Simulation summary

mercuric selenide (HgSe) (P4₂/mnm, #136) was studied in r2SCAN+rVV10, where its states at the Fermi level equals 0.006 per eV per atom.
Within r2SCAN, BaAg2In10 (Fmmm) is found to have a states at the Fermi level of 0.38 per eV per atom.
Within r2SCAN, Y₈CuAg₂ (C2/m, #12) is found to have a states at the Fermi level of 0.91 per eV per atom.
Sr₂LaSe₃ (C2/m, #12) was studied in r2SCAN+rVV10, where its states at the Fermi level equals 0.35 per eV per atom.
YAu8 (I4/mmm) was studied in r2SCAN, where its states at the Fermi level equals 0.34 per eV per atom.
Within r2SCAN, MgPd2Zn10 (Fmmm) is found to have a states at the Fermi level of 0.27 per eV per atom.
Sr2ZnGaN (P21/m) was studied in r2SCAN, where its states at the Fermi level equals 0.26 per eV per atom.
Cu2MnSn (Fm-3m) was studied in r2SCAN, where its states at the Fermi level equals 0.25 per eV per atom.
C15 NbCr₂ was studied in r2SCAN, where its states at the Fermi level equals 0.99 per eV per atom.
NiCuZn₂ (P4/mmm, #123) was studied in r2SCAN, where its states at the Fermi level equals 0.40 per eV per atom.
Sc₃Ni₂ (P3̄m1, #164) was studied in r2SCAN, where its states at the Fermi level equals 0.51 per eV per atom.
CuCr₄Se₈ (F4̄3m, #216) was studied in r2SCAN, where its states at the Fermi level equals 0.42 per eV per atom.
Within r2SCAN+rVV10, Ca₃LaY₂Te₆ (C2/m, #12) is found to have a states at the Fermi level of 0.44 per eV per atom.
Within r2SCAN, Sr2RhCu6Zn (C2/m) is found to have a states at the Fermi level of 0.37 per eV per atom.
ScCuP₂ (P4/nmm, #129) was studied in r2SCAN, where its states at the Fermi level equals 0.19 per eV per atom.
Within r2SCAN, Y₂CoS (Cmcm, #63) is found to have a states at the Fermi level of 0.30 per eV per atom.